DFT results

compound & space group & functional & bulk modulus K [GPa] \\
\hline
Al8Fe4Zr & I4/mmm & r²SCAN & 128 \\
Ba2MgIn4Al3 & P-4m2 & r²SCAN & 45 \\